At the MS0 level, orthorhombic BaSrMg₄Cu₄ (Cmmm) shows a DOS near EF (about ±0.4 eV) of 0.539 states/eV per atom and an enthalpy of mixing ΔH_mix from the I4/mmm end members BaMg₂Cu₂ and SrMg₂Cu₂ of 3.868 meV/atom.